crystal & symmetry & case & functional & result \\
\hline
CuMg$_2$InS$_4$ & I-42m & - & r2SCAN with HSE06 band edges & p-type Fermi-level pinning energy relative to the valence band maximum 0.80 eV; n-type doping limit (E$_{CBM}$ − E$_F$) 0.38 eV \\
K$_2$InCrBr$_6$ & P2$_1$/c & - & r2SCAN+U+rVV10 & avg. Bader vol. (K) 22.1 Å3; avg. Bader vol. (In) 26.1 Å3; avg. Bader vol. (Cr) 10.6 Å3; avg. Bader vol. (Br) 38.2 Å3 \\
L12 Pt3In & Pm-3m & +3.6% uniaxial strain along [001], other dimensions held & DFT-HSE06 & lowest zone-center optical phonon frequency (negative if imaginary) 89.53 cm^-1 \\
Fr$_3$NpF$_6$ & C2/m & - & r2SCAN shifted to the HSE06 gap & long-wavelength index of refraction 1.55; high-frequency dielectric constant 2.39; optical constant n at 589 nm 1.56; birefringence Δn at long wavelengths 0.023; Δn at 589 nm 0.024; E$_{onset}$ (direct absorption, α = 1/μm) 4.15 eV \\